Formula & Space group & Functional & Result \\
\hline
orthorhombic Y$_3$As$_2$P & Fddd, No. 70 & DFT (r2SCAN) & distance to the convex hull 3 meV per atom; cohesive energy (E$_{coh}$) 5.41 eV/atom; DOS at E$_F$ 0.07 per eV per atom; bare electronic specific heat coefficient γ 1.02 mJ/(mol K²); theoretical density 5.14 g/cc \\
monoclinic Ti$_5$S$_2$ & C2/c, No. 15 & DFT (r2SCAN) & distance to the convex hull 77 meV per atom; cohesive energy (E$_{coh}$) 5.16 eV/atom; DOS at E$_F$ 0.78 per eV per atom; bare electronic specific heat coefficient γ 12.88 mJ/(mol K²); theoretical density 4.72 g/cc \\
rhombohedral Y$_8$CP$_3$Se$_3$ & R-3m, No. 166 & DFT (r2SCAN) & distance to the convex hull 42 meV per atom; cohesive energy (E$_{coh}$) 5.57 eV/atom; DOS at E$_F$ 0.44 per eV per atom; bare electronic specific heat coefficient γ 15.5 mJ/(mol K²); theoretical density 4.84 g/cc \\
NbV2Ru & P4/mmm & DFT (r2SCAN) & distance to the convex hull 61 meV per atom; cohesive energy (E$_{coh}$) 5.77 eV/atom; DOS at E$_F$ 0.48 per eV per atom; bare electronic specific heat coefficient γ 4.56 mJ/(mol K²); theoretical density 8.58 g/cc \\
Sr4Ag3Au & Pmm2 & DFT (r2SCAN) & distance to the convex hull 1 meV per atom; cohesive energy (E$_{coh}$) 2.82 eV/atom; DOS at E$_F$ 0.61 per eV per atom; bare electronic specific heat coefficient γ 11.44 mJ/(mol K²); theoretical density 5.83 g/cc; ΔE$_f$ with SOC -0.424 eV/atom \\
SrScPt2Zn2 & P-3m1 & DFT (r2SCAN) & distance to the convex hull 30 meV per atom; cohesive energy (E$_{coh}$) 4.22 eV/atom; DOS at E$_F$ 0.69 per eV per atom; bare electronic specific heat coefficient γ 9.78 mJ/(mol K²); theoretical density 8.81 g/cc; ΔE$_f$ with SOC -0.848 eV/atom \\
tetragonal La$_5$AsS$_4$ & I4/mmm, No. 139 & r2SCAN+rVV10 & distance to the convex hull 8 meV per atom; cohesive energy (E$_{coh}$) 5.99 eV/atom; DOS at E$_F$ 0.46 per eV per atom; bare electronic specific heat coefficient γ 10.9 mJ/(mol K²); theoretical density 5.71 g/cc \\
orthorhombic ZrNb$_2$C$_3$ & Immm, No. 71 & DFT (r2SCAN) & distance to the convex hull 16 meV per atom; cohesive energy (E$_{coh}$) 7.67 eV/atom; DOS at E$_F$ 0.31 per eV per atom; bare electronic specific heat coefficient γ 4.32 mJ/(mol K²); theoretical density 7.35 g/cc \\
tetragonal BaNiIrSi$_2$ & I-4m2, No. 119 & DFT (r2SCAN) & distance to the convex hull 89 meV per atom; cohesive energy (E$_{coh}$) 5.32 eV/atom; DOS at E$_F$ 0.48 per eV per atom; bare electronic specific heat coefficient γ 5.70 mJ/(mol K²); theoretical density 7.32 g/cc; ΔE$_f$ with SOC -0.679 eV/atom \\
rhombohedral Y$_8$AsP$_3$Te$_4$ & R-3m, No. 166 & r2SCAN+rVV10 & distance to the convex hull 15 meV per atom; cohesive energy (E$_{coh}$) 5.46 eV/atom; DOS at E$_F$ 0.39 per eV per atom; bare electronic specific heat coefficient γ 14.7 mJ/(mol K²); theoretical density 5.56 g/cc; ΔE$_f$ with SOC -1.806 eV/atom \\
monoclinic CaMn$_3$V$_4$O$_{12}$ & C2/m, No. 12 & r2SCAN+U & distance to the convex hull 25 meV per atom; DOS at E$_F$ 0.05 per eV per atom; bare electronic specific heat coefficient γ 2.4 mJ/(mol K²); theoretical density 4.91 g/cc \\
orthorhombic ScZn$_2$Ga$_3$ & Cmmm, No. 65 & DFT (r2SCAN) & distance to the convex hull 60 meV per atom; cohesive energy (E$_{coh}$) 2.87 eV/atom; DOS at E$_F$ 0.30 per eV per atom; bare electronic specific heat coefficient γ 4.20 mJ/(mol K²); theoretical density 6.55 g/cc \\